| Formula | Symmetry | Functional | Remark | Magnetic moment [μB/formula unit] |
|---|---|---|---|---|
| ReTaS₄ | P-6m2 | PBE+D3(BJ) | - | 0.26 |
| W2VS5Te | Cm | HSE06+D3(BJ) | another spin order may be lower | 1.00 |
| MoCrN₂ | R-3m | WC | not the ground state | 2.62 |
| La2PtBiSb | P-6m2 | r²SCAN+D4 | - | 0.00 |
| AlNi₆Ta | P4/mmm | DFT (r2SCAN) | - | 0.00 |
| InCuTi₃ | C2/m | DFT (r2SCAN) | - | 0.00 |
| ReTi₂Cu₆Cs₃Te₄Se₈ | P1 | DFT (r2SCAN) | - | 0.00 |
| Ni2Sn4Te | P-3m1 | DFT (r2SCAN) | - | 0.00 |
| tetragonal GeS2 | I-42d | r²SCAN+rVV10 | - | 0.00 |
| AuCaLiK₂ | P2₁/m | DFT (r2SCAN) | - | 0.00 |
| Li₆B₂H | P-6m2 | DFT (r2SCAN) | - | 0.00 |
| FeMnYSrO₆ | R3 | r²SCAN+U | - | 8.0 |
| MnLiNaO₃ | C2/m | DFT (r2SCAN) | - | 0.00 |
| ZnTi₃B₄ | P-6m2 | DFT (r2SCAN) | - | 0.00 |
| CuTiTeO6 | C2/c | DFT (r2SCAN) | - | 0.00 |
| Co₄Mn₄CN | P4/mmm | DFT (PBE) | another spin order may be lower | 14.29 |
| CuNaS | P6₃/mmc | r²SCAN+rVV10 | - | 0.00 |
| beryllium diphosphide (BeP₂) | I4₁/amd | hybrid DFT (HSE06) | - | 0.00 |
| MnGe₂SeTe₂ | P3m1 | SCAN+rVV10 | not the ground state | 5.00 |
| SnRu2TeS2 | Pc | DFT (PBE) | - | 0.00 |
| CuSrBaSF₃ | P4/nmm | DFT (r2SCAN) | - | 0.00 |
| Pt₃Fe₂Mn | P2/m | optB88-vdW | not the ground state | 10.23 |
| InY₃O | Pm-3m | r²SCAN+rVV10 | - | 0.00 |
| SmAgSe₂ | R-3m | r²SCAN+SOC | other calculations of this phase find no net moment | 5.05 |
| VMnF₆ | R-3 | DFT (r2SCAN) | - | 6.0 |
| alpha-germanium monotelluride | - | vdW-DF3-opt2 | - | 0.00 |
| LiKTe | P4/nmm | HSE06+D3 | - | 0.00 |
| RuAsTe | P2₁/c | r²SCAN+rVV10 | - | 0.00 |
| ScRh2Sb | Fm-3m | DFT (r2SCAN) | - | 0.00 |
| CdCl2-type nickel dichloride | - | DFT-LDA | other calculations of this phase find no net moment | 2.00 |
| Mg₃KCs₄F₁₂ | Im-3m | DFT (r2SCAN) | - | 1.0 |
| Ruddlesden-Popper ZrSr₂O₄ | I4/mmm | r²SCAN+rVV10 | - | 0.00 |